First-principles data

sillimanite-type lithium zinc fluorosulfate (1 0 1), terminated by a half layer of Li, with F beneath, from the bulk band edges by HSE → surface ionisation energy 7.7 eV
Ge$_6$SnSe$_8$ (R$\bar{3}$), sheet, 2L by HISS → surface ionisation energy 6.0 eV
Ba$_4$FeTaO$_8$ (1 1 1) (Cmmm), O-terminated, with 2 Ba beneath, from the bulk band edges by HSE → surface ionisation energy 4.3 eV
HfSSe, sheet, bilayer, 0° twist, Se atop Hf by rev-vdW-DF2 (remark: doubtful) → ionisation energy 5.9 eV
SrMg2As2 (P-3m1), (11-20) surface, 13.2 Å film by HISS → surface ionisation energy 4.8 eV
yttrium gallium garnet (1 0 0) (Ia$\bar{3}$d), terminated by a half layer of YGa, with 2 O beneath, from the bulk band edges by HSE → surface ionisation energy 7.5 eV
lithium azide (1 0 0) (C2/m), N-terminated, with LiN beneath, from the bulk band edges by r²SCAN → surface ionisation energy 6.3 eV
BaI$_4$ (0 1 0) (P$\bar{1}$), 15.7 Å thick film by DFT-LDA → surface ionisation energy 6.0 eV
Pt3SeS5 (Cm), sheet, 1 layer by DFT-LDA (remark: doubtful) → surface ionisation energy 6.2 eV
NaNbS$_2$ (10$\bar{1}$0) (P6$_3$/mmc), S-terminated, with NaNb beneath, from the bulk band edges by r²SCAN → surface ionisation energy 4.4 eV
ordered In$_{0.5}$Ga$_{0.5}$Se (P3m1), sheet, 1 layer thick by r2SCAN+D3(BJ) (remark: doubtful) → surface ionisation energy 6.1 eV
CdZnGe2P4 (I-4), (001) surface, ending in half a plane of P over CdGe, from the bulk band edges by HSE → surface ionisation energy 5.8 eV